First-principles data

Within HSE, Al4SnSiS2 (space group I-4) is found to have a unit cell volume of 369.7 Å³, a number of formula units Z of 2 and a volume per atom of 23.10 Å³. Within GGA-PBEsol, MgBa3Te4 (space group Pm-3m) is found to have a unit cell volume (8 atoms) of 312.1 Å³ and a volume per atom of 39.01 Å³.